DFT results

At the r2SCAN+rVV10 level, orthorhombic Nb3B4(001) deposited on cubic Li2O(111) (remark: this method failed a lab check: work of separation) shows a work of separation of 0.87 J m-2.

At the r2SCAN+rVV10 level, cubic GaP(110) deposited on cubic Rb2S(110) shows a work of separation of 0.73 J m-2, a shortest interatomic distance across the interface of 2.31 Å and an interface dipole potential step ΔV of 3.08 eV.

According to r2SCAN+rVV10, monoclinic InNbO4(110) deposited on rhombohedral GeTe(11-20) has a work of separation of 0.78 J m-2, a shortest interatomic distance across the interface of 1.85 Å and an interface dipole potential step ΔV of -0.07 eV.

According to r2SCAN+rVV10, P6/mmm NbAu2(10-10) on Pnma GeSe(100) (remark: this method failed a lab check: work of separation) has a work of separation of 2.63 J m-2.

At the r2SCAN+rVV10 level, cubic TiIr3(100) deposited on cubic ZnS(100), coincidence cell 2 (remark: this method failed a lab check: work of separation) shows a work of separation of 3.15 J m-2.

According to r2SCAN+rVV10, cubic CoGa(110) deposited on tetragonal RuO2(110) has a work of separation of 1.86 J m-2, a shortest interatomic distance across the interface of 1.88 Å and a contact potential difference (CPD) of -0.511 eV.

According to r2SCAN+rVV10, the CdI2 bilayer (space group No. 166) has a work of separation of 0.194 J m-2, an in-plane interlayer spring constant per unit area (k∥) of 8.6 GPa/nm and a vertical distance between the layers' facing surface atoms of 3.473 Å.

At the r2SCAN+rVV10 level, I4/mmm Hf3Te2(001) on Pm-3m LaCd(100) shows a work of separation of 1.46 J m-2, a shortest interatomic distance across the interface of 3.12 Å and a contact potential difference (CPD) of 1.20 eV.

According to r2SCAN+rVV10, Ia-3 Gd2O3(110) on P-3m1 HfS2(0001) has a work of separation of 0.42 J m-2, a shortest interatomic distance across the interface of 2.88 Å and an interface dipole potential step ΔV of -0.49 eV.

According to r2SCAN+rVV10, hexagonal PrBr3(10-11) deposited on orthorhombic MgTe2O5(010) has a work of separation of 0.439 J m-2, a shortest interatomic distance across the interface of 2.35 Å and an interface dipole potential step ΔV of 1.06 eV.

According to r2SCAN+rVV10, cubic Li2O(111) deposited on hexagonal WS2(0001) has a work of separation of 0.409 J m-2, a shortest interatomic distance across the interface of 2.60 Å and an interface dipole potential step ΔV of -0.505 eV.

According to r2SCAN+rVV10, trigonal CaSb2O6(11-20) deposited on rhombohedral Al2O3(01-12) has a work of separation of 1.79 J m-2, a shortest interatomic distance across the interface of 1.82 Å and an interface dipole potential step ΔV of -0.121 eV.

At the r2SCAN+rVV10 level, I4/mcm V5Si3(110) on P6322 Ni3N(0001) shows a work of separation of 5.39 J m-2, a shortest interatomic distance across the interface of 1.86 Å and a contact potential difference (CPD) of -1.35 eV.

According to r2SCAN+rVV10, monoclinic Bi2Ti4O11(100) deposited on tetragonal Ba3SiO5(001) has a work of separation of 1.27 J m-2, a shortest interatomic distance across the interface of 2.05 Å and an interface dipole potential step ΔV of 2.62 eV.

According to r2SCAN+rVV10, the Li(110)/MoC(10−11) interface has a work of separation of 1.98 J m-2, a work of adhesion Wad (at most 2γ_metal) of 1.10 J m-2, an angle of contact of 0 deg and an interface spacing of 1.87 Å.

According to r2SCAN+rVV10, Fm-3m NaCl(110) on Pnma LaGaO3(100) has a work of separation of 0.964 J m-2, a shortest interatomic distance across the interface of 2.30 Å and an interface dipole potential step ΔV of -0.185 eV.